Computed values

r2SCAN meta-GGA run on CaPt3In2 in P6/mmm finished: ħω_p (intraband, unscreened) = 5.61 eV, minimum unscreened plasma energy over polarizations = 3.36 eV, lowest plasmon energy = 11.25 eV, Q_LSP (−ε′/ε″) at 633 nm = 0.57, solar-weighted absorptance of an optically thick sample = 35 %, T_vis of a 10 nm film = 33 %
r2SCAN meta-GGA run on Zr4Al3C6 in P63/mmc finished: ħω_p (intraband, unscreened) = 3.17 eV, minimum unscreened plasma energy over polarizations = 0.42 eV, lowest plasmon energy = 0.87 eV, interband threshold energy Eib = 0.88 eV, spectral width of the transmission window above the plasmon = 0.01 eV, solar-weighted absorptance of an optically thick sample = 59 %
r2SCAN meta-GGA run on TiWB3 in Cmcm finished: ħω_p (intraband, unscreened) = 4.92 eV, minimum unscreened plasma energy over polarizations = 4.68 eV, Q_LSP (−ε′/ε″) at 633 nm = 0.01, solar-weighted absorptance of an optically thick sample = 39 %, T_vis of a 10 nm film = 21 %, width of the hyperbolic region = 0.00 eV
r2SCAN meta-GGA run on Ti3Rh5 in Cmmm finished: ħω_p (intraband, unscreened) = 3.61 eV, minimum unscreened plasma energy over polarizations = 3.35 eV, lowest plasmon energy = 10.02 eV, solar-weighted absorptance of an optically thick sample = 40 %, T_vis of a 10 nm film = 14 %, width of the hyperbolic region = 0.00 eV
r2SCAN meta-GGA run on LaOs2B2 in Fddd finished: ħω_p (intraband, unscreened) = 2.91 eV, minimum unscreened plasma energy over polarizations = 2.04 eV, lowest plasmon energy = 16.17 eV, solar-weighted absorptance of an optically thick sample = 50 %, T_vis of a 10 nm film = 21 %, width of the hyperbolic region = 0.00 eV
r2SCAN meta-GGA run on Cu5Au in Amm2 finished: ħω_p (intraband, unscreened) = 7.85 eV, minimum unscreened plasma energy over polarizations = 7.28 eV, Q_LSP (−ε′/ε″) at 633 nm = 0.82, solar-weighted absorptance of an optically thick sample = 23 %, T_vis of a 10 nm film = 31 %, width of the hyperbolic region = 0.00 eV
r2SCAN meta-GGA run on Hf2CoP in P2_1/m finished: ħω_p (intraband, unscreened) = 3.51 eV, minimum unscreened plasma energy over polarizations = 2.69 eV, lowest plasmon energy = 19.52 eV, solar-weighted absorptance of an optically thick sample = 48 %, T_vis of a 10 nm film = 30 %, width of the hyperbolic region = 0.00 eV
r2SCAN meta-GGA run on Ni2IrSb6 in P-31m finished: ħω_p (intraband, unscreened) = 3.15 eV, minimum unscreened plasma energy over polarizations = 2.54 eV, lowest plasmon energy = 16.87 eV, solar-weighted absorptance of an optically thick sample = 41 %, T_vis of a 10 nm film = 9 %, width of the hyperbolic region = 0.00 eV
r2SCAN meta-GGA run on Ba3PdAg in Cmcm finished: ħω_p (intraband, unscreened) = 2.30 eV, minimum unscreened plasma energy over polarizations = 1.84 eV, lowest plasmon energy = 7.92 eV, Q_LSP (−ε′/ε″) at 633 nm = 0.32, solar-weighted absorptance of an optically thick sample = 48 %, T_vis of a 10 nm film = 48 %
r2SCAN meta-GGA run on BaMgPd in P4/nmm finished: ħω_p (intraband, unscreened) = 3.23 eV, minimum unscreened plasma energy over polarizations = 2.34 eV, lowest plasmon energy = 7.23 eV, Q_LSP (−ε′/ε″) at 633 nm = 0.51, solar-weighted absorptance of an optically thick sample = 39 %, T_vis of a 10 nm film = 37 %
r2SCAN meta-GGA run on LaScMgIn in F-43m finished: ħω_p (intraband, unscreened) = 2.51 eV, lowest plasmon energy = 11.61 eV, Q_LSP (−ε′/ε″) at 633 nm = 0.07, solar-weighted absorptance of an optically thick sample = 44 %, T_vis of a 10 nm film = 24 %, ⟨ε2^inter⟩ (800–2500 nm) = 30
r2SCAN meta-GGA run on Rh7Ir2 in P-31m finished: ħω_p (intraband, unscreened) = 8.11 eV, minimum unscreened plasma energy over polarizations = 8.01 eV, lowest plasmon energy = 9.01 eV, Q_LSP (−ε′/ε″) at 633 nm = 1.0, solar-weighted absorptance of an optically thick sample = 17 %, T_vis of a 10 nm film = 9 %
r2SCAN meta-GGA run on Fe5Ni2Ir in I4/mmm finished: ħω_p (intraband, unscreened) = 5.35 eV, minimum unscreened plasma energy over polarizations = 5.22 eV, lowest plasmon energy = 14.19 eV, Q_LSP (−ε′/ε″) at 633 nm = 0.10, solar-weighted absorptance of an optically thick sample = 37 %, T_vis of a 10 nm film = 22 %
r2SCAN meta-GGA run on Sc2WNi9 in P4/mmm finished: ħω_p (intraband, unscreened) = 1.94 eV, minimum unscreened plasma energy over polarizations = 1.14 eV, lowest plasmon energy = 14.97 eV, solar-weighted absorptance of an optically thick sample = 38 %, T_vis of a 10 nm film = 10 %, width of the hyperbolic region = 0.00 eV
r2SCAN meta-GGA run on YRhInAl4 in P4/mmm finished: ħω_p (intraband, unscreened) = 4.73 eV, minimum unscreened plasma energy over polarizations = 3.42 eV, lowest plasmon energy = 14.95 eV, solar-weighted absorptance of an optically thick sample = 46 %, T_vis of a 10 nm film = 23 %, width of the hyperbolic region = 0.00 eV
r2SCAN meta-GGA run on Sc4Rh3 in R-3m finished: ħω_p (intraband, unscreened) = 3.72 eV, minimum unscreened plasma energy over polarizations = 3.57 eV, lowest plasmon energy = 10.83 eV, Q_LSP (−ε′/ε″) at 633 nm = 0.22, solar-weighted absorptance of an optically thick sample = 44 %, T_vis of a 10 nm film = 33 %
r2SCAN meta-GGA run on Zr3RhIrAuZn3 in P-6 finished: ħω_p (intraband, unscreened) = 3.06 eV, minimum unscreened plasma energy over polarizations = 2.60 eV, lowest plasmon energy = 13.32 eV, solar-weighted absorptance of an optically thick sample = 41 %, T_vis of a 10 nm film = 18 %, width of the hyperbolic region = 0.00 eV
r2SCAN meta-GGA run on CaAgZnGa2 in I-4m2 finished: ħω_p (intraband, unscreened) = 6.49 eV, minimum unscreened plasma energy over polarizations = 6.06 eV, lowest plasmon energy = 12.17 eV, Q_LSP (−ε′/ε″) at 633 nm = 0.49, solar-weighted absorptance of an optically thick sample = 34 %, T_vis of a 10 nm film = 37 %
r2SCAN meta-GGA run on HfNb2Zn6 in R-3m finished: ħω_p (intraband, unscreened) = 2.91 eV, minimum unscreened plasma energy over polarizations = 2.27 eV, lowest plasmon energy = 16.41 eV, solar-weighted absorptance of an optically thick sample = 47 %, T_vis of a 10 nm film = 23 %, width of the hyperbolic region = 0.00 eV
r2SCAN meta-GGA run on Sc4Ir2Ga in R-3m finished: ħω_p (intraband, unscreened) = 2.97 eV, minimum unscreened plasma energy over polarizations = 2.86 eV, lowest plasmon energy = 13.49 eV, solar-weighted absorptance of an optically thick sample = 50 %, T_vis of a 10 nm film = 32 %, width of the hyperbolic region = 0.00 eV
r2SCAN meta-GGA run on TaPd6In in P4/mmm finished: ħω_p (intraband, unscreened) = 2.53 eV, minimum unscreened plasma energy over polarizations = 2.43 eV, solar-weighted absorptance of an optically thick sample = 38 %, T_vis of a 10 nm film = 10 %, ⟨ε2^inter⟩ (800–2500 nm) = 32
r2SCAN meta-GGA run on Mg2ZrRh4Ga in P4/mmm finished: ħω_p (intraband, unscreened) = 4.07 eV, minimum unscreened plasma energy over polarizations = 3.97 eV, lowest plasmon energy = 16.12 eV, solar-weighted absorptance of an optically thick sample = 45 %, T_vis of a 10 nm film = 23 %, width of the hyperbolic region = 0.00 eV
r2SCAN meta-GGA run on EuZn2Si2 in I4/mmm finished: ħω_p (intraband, unscreened) = 3.64 eV, minimum unscreened plasma energy over polarizations = 3.11 eV, lowest plasmon energy = 14.72 eV, solar-weighted absorptance of an optically thick sample = 48 %, T_vis of a 10 nm film = 20 %, width of the hyperbolic region = 0.00 eV
r2SCAN meta-GGA run on Ba2Ag3ZnIn4 in P-4m2 finished: ħω_p (intraband, unscreened) = 4.44 eV, minimum unscreened plasma energy over polarizations = 3.08 eV, lowest plasmon energy = 9.51 eV, Q_LSP (−ε′/ε″) at 633 nm = 0.82, solar-weighted absorptance of an optically thick sample = 34 %, T_vis of a 10 nm film = 36 %